When 3R-TaSe2 [R3m] is calculated with r²SCAN+rVV10, the unit cell volume (hexagonal axes) is 201.2 Å³ and the number of atoms in the cell is 9.
We ran BEEF-vdW on InGaSbAs [Cc] and found that its unit cell volume (16 atoms) is 484.4 Å³ and its volume per atom is 30.27 Å³.
We ran SevenNet-0 (machine-learned potential) on CaO (calcium oxide) and found that its unit cell volume is 113.3 Å³, its number of formula units Z is 4 and its volume per atom is 14.16 Å³.
When In2AlGa3As4Sb2 [P1] is calculated with r²SCAN+rVV10, the unit cell volume (Z = 1) is 314.8 Å³ and the volume per atom is 26.23 Å³.
We ran r2SCAN meta-GGA on Ca2H3Cl [P-3m1] and found that its unit cell volume (6 atoms) is 83.82 Å³.
When Nb4TiN5 (niobium titanium nitride) [I4/mmm] is calculated with SevenNet-l3i5 (machine-learned potential), the unit cell volume (20 atoms) is 217.3 Å³.
When MgPbGe2N4 [Cm] is calculated with DFT (PBE), the unit cell volume is 230.1 Å³ and the number of formula units Z is 2.
When Hg3W4S8 [R3m] is calculated with r2SCAN meta-GGA, the unit cell volume (hexagonal axes, 45 atoms) is 1030 Å³.
When Ta2Al3 intermetallic [Cmcm] is calculated with DFT (PBEsol), the unit cell volume is 323.0 Å³ and the number of atoms in the cell is 20.
When hexagonal MnPtGa is calculated with PET-OMat-S (machine-learned potential), the unit cell volume (6 atoms) is 90.50 Å³.
We ran PET-OMat-S (machine-learned potential) on Ca4Pd4AsP3 [Fmm2] and found that its unit cell volume (48 atoms) is 1000 Å³.
We ran DFT-LDA on Tl2Ga2S2TeSe [Pm] and found that its unit cell volume (8 atoms) is 191.9 Å³.
When SrZn2GaGe (strontium zinc gallium germanide) [I4mm] is calculated with MS-PBEl, the unit cell volume is 203.7 Å³ and the number of formula units Z is 2.
We ran r²SCAN+SOC on YbHgSn intermetallic [P63mc] and found that its unit cell volume is 152.4 Å³ and its number of atoms in the cell is 6.
We ran optB88-vdW on HfSe2 (hafnium selenide) [Pnma] and found that its unit cell volume is 253.8 Å³ and its number of atoms in the cell is 12.
We ran r2SCAN meta-GGA on Ba2CaAl3Si3 (barium calcium aluminum silicide) [P-6m2] and found that its unit cell volume is 232.2 Å³ and its number of atoms in the cell is 9.
We ran r²SCAN+rVV10 on As2S3 [C2] and found that its unit cell volume is 481.0 Å³ and its number of formula units Z is 4.
We ran r2SCAN meta-GGA on BaSi (barium silicide) [Cmcm] and found that its unit cell volume is 252.9 Å³ and its number of atoms in the cell is 8.
When Ti4Zn3 intermetallic [P6/mmm] is calculated with r2SCAN meta-GGA, the unit cell volume is 107.9 Å³, the number of formula units Z is 1 and the volume per atom is 15.41 Å³.
When CaTi2O5 (calcium titanium oxide) [Pmmn] is calculated with PET-MAD-S 1.6 (machine-learned potential), the unit cell volume is 201.9 Å³, the number of atoms in the cell is 16 and the volume per atom is 12.62 Å³.
We ran r²SCAN+D3(BJ) on AuAlNI [R3m] and found that its unit cell volume (hexagonal axes) is 246.1 Å³ and its number of atoms in the cell is 12.
When Al3SbS4Se2 [Cm] is calculated with DFT-LDA, the unit cell volume (Z = 2) is 487.8 Å³ and the volume per atom is 24.39 Å³.
When BiAs3O6 [P212121] is calculated with r2SCAN meta-GGA, the unit cell volume (Z = 4) is 655.6 Å³.
We ran r²SCANh on Zn2MoO4(SeO3) [P21] and found that its unit cell volume is 304.5 Å³ and its number of atoms in the cell is 22.
We ran r2SCAN meta-GGA on CaCu5V2O12 [P2] and found that its unit cell volume (Z = 2) is 394.4 Å³ and its volume per atom is 9.860 Å³.
When ZnSe (zinc selenide) is calculated with revPBE, the unit cell volume is 200.0 Å³, the number of atoms in the cell is 8 and the volume per atom is 24.99 Å³.
When RbLiMgS2 (rubidium lithium magnesium sulfide) [I-4m2] is calculated with DFT (PBEsol), the unit cell volume (Z = 2) is 227.5 Å³ and the volume per atom is 22.75 Å³.
We ran HSE06 hybrid DFT on AlNbO4 (aluminum niobium oxide) [I41md] and found that its unit cell volume (Z = 4) is 245.8 Å³ and its volume per atom is 10.24 Å³.
We ran DFT (PBEsol) on PtNiGe2 (platinum nickel germanide) [Pmc21] and found that its unit cell volume (8 atoms) is 117.1 Å³.
We ran r2SCAN meta-GGA on GaPOSeS2 [P1] and found that its unit cell volume (6 atoms) is 132.3 Å³.
When CsYbO2 (cesium ytterbium oxide) [R-3m] is calculated with DFT (PBEsol), the unit cell volume (hexagonal axes, Z = 3) is 206.7 Å³.
When In2GaSbAs2 [P3m1] is calculated with SevenNet-l3i5 (machine-learned potential), the unit cell volume (Z = 1) is 177.9 Å³.